DFT results

* SbRhF6 (R-3): DFT (LDA) unit cell volume (hexagonal axes) 318.6 Å³, number of formula units Z 3
* monoclinic Fe2 N3 Pt3 Ti6 V1 (#12): DFT-r2SCAN unit cell volume 388.7 Å³, number of formula units Z 2
* Cr2Mn6Cu3Al8Si10 (I4/mmm): DFT-r2SCAN unit cell volume 694.3 Å³, number of formula units Z 2
* tetragonal HfNb2Mo3 intermetallic (#123): PET-OMAD-S (machine-learned potential) unit cell volume 100.6 Å³, number of atoms in the cell 6
* orthorhombic iridium germanide (Ir3Ge2) (#63): DFT-r2SCAN volume of the unit cell 298.0 Å³, number of formula units Z 4
* YCoRhB2C (I-4m2): SevenNet-0 (machine-learned potential) unit cell volume (Z = 2) 140.0 Å³
* Cu3O (P-31m): HSEsol unit-cell volume 84.69 Å³, number of atoms in the cell 8
* tetragonal Ca3Ga intermetallic (#123): DFT-HSE06 unit cell volume (Z = 1) 135.1 Å³
* monoclinic F1 O3 Se1 Y1 (#11): r2SCAN+rVV10 volume of the conventional unit cell 197.4 Å³, number of formula units Z 2
* orthorhombic tantalum niobium silicide (Ta2NbSi6) (#21): DFT-PBEsol volume of the conventional unit cell 258.1 Å³, number of formula units Z 2
* ZnSe (P3m1): DFT-HSE06 conventional cell volume 463.3 Å³, number of formula units Z 10
* triclinic Hf1 S2 Se2 Zr1 (#1): DFT (LDA) unit cell volume 133.2 Å³, number of formula units Z 1
* In5AlP5As (P3m1): DFT-r2SCAN volume of the unit cell 302.9 Å³, number of formula units Z 1, volume per atom 25.24 Å³
* tetragonal manganese iron arsenide (MnFeAs) (#129): PET-OMat-S (machine-learned potential) unit cell volume (6 atoms) 81.80 Å³, volume per atom 13.63 Å³
* BC8 tin: MACE-MPA-0 (machine-learned potential) unit cell volume 523.0 Å³, number of atoms in the cell 16
* Na2Ti3O7 (P21/m): revPBE+D3 unit cell volume (Z = 2) 289.2 Å³